First-principles data

PBEsol+DMFT run on cubic AlNiCo2 (space group Fm-3m), +1.6% axial strain in the [111] direction finished: coefficient of the T-linear term in the electronic heat capacity = 53.16 mJ/(mol K²)
DFT (r2SCAN) run on Y2PdPt9 (space group P4/mmm) finished: ΔE_hull = 56 meV atom⁻¹, cohesive energy = 5.98 eV/atom, D(E_F) = 0.99 per eV per atom, bare electronic specific heat coefficient γ = 28.0 mJ/(mol K²), crystal density = 17.07 g/cm^3, heat of formation with spin-orbit effects included = -0.659 eV/atom
DFT (r2SCAN) run on cubic RhFe4V (space group F-43m) finished: ΔE_hull = 131 meV atom⁻¹, cohesive energy = 4.84 eV/atom, D(E_F) = 1.16 per eV per atom, bare electronic specific heat coefficient γ = 16.44 mJ/(mol K²), crystal density = 8.24 g/cm^3
DFT (r2SCAN) run on LiLaSi (space group P-62m) finished: ΔE_hull = 0.0 meV atom⁻¹, cohesive energy = 4.01 eV/atom, D(E_F) = 0.03 per eV per atom, bare electronic specific heat coefficient γ = 0.18 mJ/(mol K²), crystal density = 4.08 g/cm^3
PBEsol+DMFT run on Al3Fe4, thin (001)-oriented layer, parent-cubic {100} orientation, with a thickness of about 10 Å finished: coefficient of the T-linear term in the electronic heat capacity = 158.20 mJ/(mol K²)
r²SCAN+rVV10 run on Bi3Sb2 (space group Cm) finished: cohesive energy = 2.65 eV/atom, D(E_F) = 0.03 per eV per atom, bare electronic specific heat coefficient γ = 0.35 mJ/(mol K²), crystal density = 8.58 g/cm^3, heat of formation with spin-orbit effects included = 0.019 eV/atom
r²SCAN+U run on Ba2Mn2O5 (space group Pbam) finished: C_v(50 K) = 30.6 J/(mol K), C_v(100 K) = 85.5 J/(mol K), C_v(200 K) = 155.7 J/(mol K), C_v(298 K) = 186.3 J/(mol K), C_v(600 K) = 213.3 J/(mol K), C_v(1000 K) = 220.5 J/(mol K)
DFT (r2SCAN) run on amorphous Co67B33 (remark: a learned potential made the glass) finished: vibrational contribution to the entropy at 300 K = 2.66 k_B per atom, zero-point energy (ZPE) = 57.4 meV atom⁻¹
DFT (r2SCAN) run on Ni14SiP (space group P4/mmm) finished: ΔE_hull = 77 meV atom⁻¹, cohesive energy = 4.72 eV/atom, D(E_F) = 1.27 per eV per atom, bare electronic specific heat coefficient γ = 48.0 mJ/(mol K²), crystal density = 8.74 g/cm^3
DFT (r2SCAN) run on hexagonal Cu4(NH3)(CN2)2 (space group P63mc) finished: entropy of lattice vibrations at 50 K = 36 J/(mol K), entropy of lattice vibrations at 100 K = 99 J/(mol K), entropy of lattice vibrations at 200 K = 204 J/(mol K), entropy of lattice vibrations at 298 K = 284 J/(mol K), entropy of lattice vibrations at 600 K = 456 J/(mol K), entropy of lattice vibrations at 1000 K = 602 J/(mol K)
r²SCAN+rVV10 run on monoclinic U2PaK3Te6 (space group C2/m) finished: ΔE_hull = 10 meV atom⁻¹, cohesive energy = 4.27 eV/atom, D(E_F) = 0.29 per eV per atom, bare electronic specific heat coefficient γ = 8.0 mJ/(mol K²), crystal density = 6.12 g/cm^3, heat of formation with spin-orbit effects included = -1.188 eV/atom
PBEsol+DMFT run on trigonal NbZr2Hf2S10 (space group P3m1), (0001) in-plane biaxial strain of -0.5% finished: coefficient of the T-linear term in the electronic heat capacity = 8.03 mJ/(mol K²)
DFT (r2SCAN) run on cubic RuSeS (space group P213) finished: C_v(50 K) = 7.2 J/(mol K), C_v(100 K) = 30.0 J/(mol K), C_v(200 K) = 56.7 J/(mol K), C_v(298 K) = 65.7 J/(mol K), C_v(600 K) = 72.3 J/(mol K), C_v(1000 K) = 73.8 J/(mol K)
DFT (r2SCAN) run on orthorhombic Zn8Cu3Y3 (space group Immm) finished: ΔE_hull = 46 meV atom⁻¹, cohesive energy = 2.89 eV/atom, D(E_F) = 0.52 per eV per atom, bare electronic specific heat coefficient γ = 17.1 mJ/(mol K²), crystal density = 6.90 g/cm^3
PBEsol+DMFT run on B2 WMo (space group Pm-3m), 1/1 SL (remark: doubtful: the result may have an error that comes from the set-up or the analysis) finished: coefficient of the T-linear term in the electronic heat capacity = 2.958 mJ/(mol K²)
DFT (r2SCAN) run on hexagonal PdSr (space group P63/mmc) finished: ΔE_hull = 16 meV atom⁻¹, cohesive energy = 3.54 eV/atom, D(E_F) = 0.41 per eV per atom, bare electronic specific heat coefficient γ = 1.96 mJ/(mol K²), crystal density = 5.74 g/cm^3